Simulation summary

orthorhombic TiIn2O3 (Pnma, #62); r2SCAN+U shifted to the HSE06 gap; refractive index in the long-wavelength limit: 2.71; electronic dielectric constant: 7.36; optical constant n at 589 nm: 3.34; Δn (long-wavelength limit): 0.237; optical anisotropy Δn (589 nm): 0.481; photon energy hν at the 1 per micron onset of direct absorption: 1.82 eV
Y2CuFeO6 (P21/c); r2SCAN+U; EFG asymmetry (Y): 0.39; EFG asymmetry (Cu): 0.05
orthorhombic Fe11Si (Cmmm, #65), in the ferromagnetic phase; PBEsol+SOC; magnetization M: 1.85 μ_B/atom
Ca3Be6(B3O10)(BO3)2F (P63/m); r2SCAN; bulk modulus B: 154 GPa
orthorhombic Ti4N3 (Cmmm, #65), neutral Ti vacancy defect (4-fold site), N-rich case, periodic cell with 28 atoms; OFR2 (remark: doubtful: it includes the strain energy of another functional's geometry); E_f: -0.09 eV
orthorhombic RhPTe (Pbca, #61); HSE06; calculated band gap: 1.08 eV
chalcopyrite zinc silicon arsenide (I-42d, #122), temperature: 100; Boltzmann equation in r2SCAN+rVV10; mean κ_lat at T = 100 K obtained by solving the phonon Boltzmann equation with r2SCAN force constants: 94.78 W/mK; lowest directional κL at 100 K (r2SCAN, phonon BTE): 92.14 W/mK; κL anisotropy (max/min) at 100 K from the r²SCAN phonon BTE: 1.04; mean ratio of phonon line width to phonon frequency at 100 K (DFT-BTE, r2SCAN): 0.11 %
triclinic C10H8ClCuN2S (P-1, #2); r2SCAN and r2SCAN+rVV10; static relative permittivity: 4.5
tetragonal WTa3Se2 (P4mm, #99); r2SCAN; density ρ: 12.75 g/cm³; formation energy ΔEcp relative to the most competing phases: 97 meV/atom; cohesive energy: 6.59 eV per atom; density of states at the Fermi level: 0.90 per eV per atom
cubic GaCoTaLi (F-43m, #216); r2SCAN shifted to the HSE06 gap; refractive index in the long-wavelength limit: 4.41; electronic dielectric constant: 19.4; optical constant n at 589 nm: 6.10; photon energy hν at the 1 per micron onset of direct absorption: 2.01 eV; calculated offset of the absorption onset above the band gap: 0.44 eV; photon energy hν at the 10 per micron onset of direct absorption: 2.20 eV
CsBiSiS4 (P21/c); r2SCAN+rVV10 (remark: without LO-TO splitting); top zone-centre optical mode: 568 cm^-1
monoclinic FeMg5O6 (C2/m, #12); HSE06; calculated band gap: 3.68 eV